Simulation summary

r²SCAN run on Ga₂Ir₃Mg in P4/mmm, No. 123 finished: C11 = 355 GPa, C12 = 151 GPa, C13 = 139 GPa, C33 = 320 GPa, C44 = 106 GPa, C66 = 116 GPa